HSE06 gives cubic Ge23Si4 [Fd-3m] a calculated E_g^dir of 1.03 eV.
r2SCAN gives tetragonal ordered K0.5Na0.5AlO2 [I-4] a calculated E_g^dir of 4.59 eV.